Computed values

- Ni<sub>4</sub>HfSc<sub>3</sub> (space group I4/mmm): r2SCAN plasma frequency 5.66 eV, Fermi-surface rms average of v<sub>F</sub> 5.28 ×10⁵ m/s, product of resistivity and mean free path 8.34 ×10⁻¹⁶ Ω m², min. plasma freq. 5.28 eV, Drude plasma energy (maximum over directions) 5.85 eV, product of resistivity and electron mean free path along the most favourable axis 7.91 ×10⁻¹⁶ Ω m²
- Pt<sub>3</sub>RhSb<sub>8</sub> (space group R-3): r2SCAN plasma frequency 3.17 eV, Fermi-surface rms average of v<sub>F</sub> 5.92 ×10⁵ m/s, product of resistivity and mean free path 31.0 ×10⁻¹⁶ Ω m², min. plasma freq. 3.10 eV, Drude plasma energy (maximum over directions) 3.30 eV, product of resistivity and electron mean free path along the most favourable axis 28.8 ×10⁻¹⁶ Ω m²
- Pt<sub>5</sub>IrNi<sub>4</sub> (space group P4/mmm): r2SCAN plasma frequency 5.70 eV, Fermi-surface rms average of v<sub>F</sub> 3.85 ×10⁵ m/s, product of resistivity and mean free path 6.78 ×10⁻¹⁶ Ω m², min. plasma freq. 4.59 eV, Drude plasma energy (maximum over directions) 6.19 eV, product of resistivity and electron mean free path along the most favourable axis 5.79 ×10⁻¹⁶ Ω m²
- Am3O3S (space group R-3): r2SCAN plasma frequency 0.55 eV, Fermi-surface rms average of v<sub>F</sub> 0.53 ×10⁵ m/s, product of resistivity and mean free path 92.8 ×10⁻¹⁶ Ω m², min. plasma freq. 0.45 eV, Drude plasma energy (maximum over directions) 0.60 eV, product of resistivity and electron mean free path along the most favourable axis 80.8 ×10⁻¹⁶ Ω m²
- Ni<sub>7</sub>Hf<sub>2</sub> (space group C2/m): r2SCAN plasma frequency 3.36 eV, Fermi-surface rms average of v<sub>F</sub> 2.63 ×10⁵ m/s, product of resistivity and mean free path 12.6 ×10⁻¹⁶ Ω m², min. plasma freq. 3.30 eV, Drude plasma energy (maximum over directions) 3.48 eV, product of resistivity and electron mean free path along the most favourable axis 11.7 ×10⁻¹⁶ Ω m²
- TaCo2Cu (space group P4/mmm): r2SCAN plasma frequency 2.08 eV, Fermi-surface rms average of v<sub>F</sub> 4.16 ×10⁵ m/s, product of resistivity and mean free path 51.9 ×10⁻¹⁶ Ω m², min. plasma freq. 1.94 eV, Drude plasma energy (maximum over directions) 2.34 eV, product of resistivity and electron mean free path along the most favourable axis 40.9 ×10⁻¹⁶ Ω m²
- Ir<sub>4</sub>BaGe<sub>6</sub> (space group I-42m): r2SCAN plasma frequency 2.83 eV, Fermi-surface rms average of v<sub>F</sub> 5.49 ×10⁵ m/s, product of resistivity and mean free path 36.4 ×10⁻¹⁶ Ω m², min. plasma freq. 0.98 eV, Drude plasma energy (maximum over directions) 3.39 eV, product of resistivity and electron mean free path along the most favourable axis 25.6 ×10⁻¹⁶ Ω m²
- La5Ni (space group Cm): r2SCAN plasma frequency 2.24 eV, Fermi-surface rms average of v<sub>F</sub> 2.54 ×10⁵ m/s, product of resistivity and mean free path 27.2 ×10⁻¹⁶ Ω m², min. plasma freq. 1.70 eV, Drude plasma energy (maximum over directions) 2.61 eV, product of resistivity and electron mean free path along the most favourable axis 20.6 ×10⁻¹⁶ Ω m²